Compound	Space group	System	Theory	Remark	Result
trigonal thallium tin fluoride Tl2SnF6	P-3m1	hole transport	HSE06 + spin-orbit coupling	-	maximum PF/τ at room temperature 46 ×10¹⁰ W/(m K² s); maximum PF/τ at 600 K 58 ×10¹⁰ W/(m K² s); maximum PF/τ at 900 K 63 ×10¹⁰ W/(m K² s)
tetragonal UK2GeO6	P4_2/m	conduction-band electrons	HSE06 + spin-orbit coupling	The electrons are so heavy that they may hop rather than move in bands, which the calculation assumes	maximum PF/τ at room temperature 0.25 ×10¹⁰ W/(m K² s); maximum PF/τ at 600 K 0.18 ×10¹⁰ W/(m K² s); maximum PF/τ at 900 K 0.21 ×10¹⁰ W/(m K² s)
monoclinic rhodium antimonide RhSb2	P2_1/c	hole transport	r2SCAN + spin-orbit coupling	The undoped crystal's own electrons and holes change the coefficient by 10 μV/K or more up to 10¹⁹ per cm³ at 300 K, up to 10²⁰ at 600 K and up to 10²⁰ at 900 K, and the second set's often at heavier doping and lower temperature too. Those values, of which some even have their sign reversed, hang on the gap, and on giving electrons and holes the same relaxation time. HSE06 gives these bands a gap of 0.14 eV	(S²σ/τ)_max at room temperature subject to abs(S) ≥ 100 μV/K 11 ×10¹⁰ W/(m K² s)
hexagonal strontium niobium oxide Sr4Nb2O9	P6_3/m	hole transport	r2SCAN + spin-orbit coupling	The holes are so heavy that they may hop rather than move in bands, which the calculation assumes	maximum PF/τ at room temperature 12 ×10¹⁰ W/(m K² s); maximum PF/τ at 600 K 12 ×10¹⁰ W/(m K² s); maximum PF/τ at 900 K 12 ×10¹⁰ W/(m K² s)
ZnGeAsP	Cc	electrons	HSE06 + spin-orbit coupling	-	maximum PF/τ at room temperature 21 ×10¹⁰ W/(m K² s); maximum PF/τ at 600 K 69 ×10¹⁰ W/(m K² s); maximum PF/τ at 900 K 120 ×10¹⁰ W/(m K² s)
MgBeSe2	I-42d	electrons	r2SCAN + spin-orbit coupling	-	maximum PF/τ at room temperature 6.4 ×10¹⁰ W/(m K² s); maximum PF/τ at 600 K 21 ×10¹⁰ W/(m K² s); maximum PF/τ at 900 K 40 ×10¹⁰ W/(m K² s)
Y2Se3	C2/m	electrons	r2SCAN + spin-orbit coupling	-	maximum PF/τ at room temperature 11 ×10¹⁰ W/(m K² s); maximum PF/τ at 600 K 28 ×10¹⁰ W/(m K² s); maximum PF/τ at 900 K 45 ×10¹⁰ W/(m K² s)
CaSn5Te6	C2/m	holes	HSE06 + spin-orbit coupling	-	maximum PF/τ at room temperature 13 ×10¹⁰ W/(m K² s); maximum PF/τ at 600 K 41 ×10¹⁰ W/(m K² s); maximum PF/τ at 900 K 66 ×10¹⁰ W/(m K² s)